First-principles data

Na₂PdAu₃ in R3̄m
functional: r²SCAN
heat of formation: -0.4 eV/atom

copper hydroxyfluoride in P2₁/c, (010) facet, outermost layer OH, subsurface CuF
functional: r²SCAN+rVV10
empty surface state depth below EC: 0.32 eV
direction-averaged surface stress (tensile positive): 0.0 N/m